First-principles data

Calculations on InHf2(PO4)3 (R-3c) with r²SCAN yield a rms displacement at 298 K (O, c) of 0.113 Å and a rms displacement at 298 K (O, perpendicular to c) of 0.119 Å.